When Y2Pd4GeSi3 (P-4m2) is calculated with r2SCAN meta-GGA, the elastic constant (C11) is 187 GPa, the elastic constant (C13) is 120 GPa, the elastic constant (C33) is 187 GPa and the elastic constant (C66) is 35.6 GPa.
When alpha-N$_{4}$Si$_{3}$ (P31c, #159) is calculated with r2SCAN meta-GGA, the elastic constant (C11) is 435 GPa, the elastic constant (C12) is 148 GPa, the elastic constant (C13) is 129 GPa, the elastic constant (C33) is 476 GPa, the elastic constant (C44) is 137 GPa and the elastic constant (C15) is -14.7 GPa.
We ran r2SCAN meta-GGA on V2WRu (Fm-3m) and found that its elastic constant (C11) is 501 GPa, its elastic constant (C12) is 153 GPa and its elastic constant (C44) is 104 GPa.
We ran r²SCAN+rVV10 on Ag$_{2}$S$_{2}$SeTe (Cc, #9) and found that its elastic constant (C44) is 10.9 GPa, its elastic constant (C55) is 9.5 GPa, its elastic constant (C66) is 15.0 GPa, its elastic constant (C15) is 2.4 GPa, its elastic constant (C25) is 9.4 GPa and its elastic constant (C35) is 9.9 GPa.
We ran r2SCAN meta-GGA on S$_{2}$Si (Pna2$_{1}$, #33) and found that its elastic constant (C44) is 33.6 GPa, its elastic constant (C55) is 14.9 GPa and its elastic constant (C66) is 33.5 GPa.
When Ba$_{3}$N$_{2}$O$_{12}$Si$_{6}$ (P$\bar{3}$, #147) is calculated with r2SCAN meta-GGA, the elastic constant (C15) is -11.6 GPa.
We ran r2SCAN meta-GGA on Pd₃HoS₄ (Pm-3n) and found that its elastic constant (C11) is 175 GPa, its elastic constant (C12) is 89.4 GPa and its elastic constant (C44) is 20.9 GPa.
When C5H12CuN2O4 (P-1) is calculated with r²SCAN+rVV10, the elastic constant (C11) is 25.4 GPa, the elastic constant (C12) is 11.5 GPa, the elastic constant (C13) is 13.4 GPa, the elastic constant (C22) is 26.8 GPa, the elastic constant (C23) is 13.4 GPa and the elastic constant (C33) is 22.4 GPa.